CaTeF6 [Fm-3m, no. 225] was studied in r2SCAN+rVV10, where its cell volume (Z = 4) equals 643.8 Å³.

hexagonal diamond Si was studied in Tersoff (force field), where its cell volume equals 80.14 Å³, its number of atoms in the cell equals 4 and its volume per atom equals 20.04 Å³.

B3N2As [I-4m2, no. 119] was studied in PET-MAD-S 1.6 (machine-learned potential), where its cell volume (12 atoms) equals 96.41 Å³.

Within SevenNet-l3i5 (machine-learned potential), TaWMo2Si8 [Cmm2, no. 35] is found to have a cell volume (Z = 2) of 334.0 Å³.

TlRhCrO6 [P312, no. 149] was studied in r2SCAN meta-GGA (remark: doubtful), where its cell volume (Z = 1) equals 104.6 Å³.

Ba4PoTe3 [Pm-3m, no. 221] was studied in r2SCAN+D3(BJ), where its cell volume (8 atoms) equals 351.1 Å³.

Nb2WMo8 [C2/m, no. 12] was studied in MACE-MPA-0 (machine-learned potential), where its cell volume equals 355.7 Å³ and its number of atoms in the cell equals 22.

Within rev-vdW-DF2, ordered W0.5Mo0.5Se2 [P-6m2, no. 187] is found to have a cell volume (6 atoms) of 123.3 Å³ and a volume per atom of 20.56 Å³.

Within r2SCAN meta-GGA, CaPdIn2 [Cmcm] is found to have a cell volume of 363.7 Å³ and a number of formula units Z of 4.

Within BEEF-vdW, Al4NPAs2 [P-4m2, no. 115] is found to have a cell volume of 151.1 Å³, a number of formula units Z of 1 and a volume per atom of 18.89 Å³.

Within DFT (PBEsol), Ni3Sn2Sb2 [Cm, no. 8] is found to have a cell volume of 248.8 Å³, a number of atoms in the cell of 14 and a volume per atom of 17.77 Å³.

Within r2SCAN+rVV10, BC9N2Br2Cl5F2 [P-1, no. 2] is found to have a cell volume of 680.4 Å³ and a number of formula units Z of 2.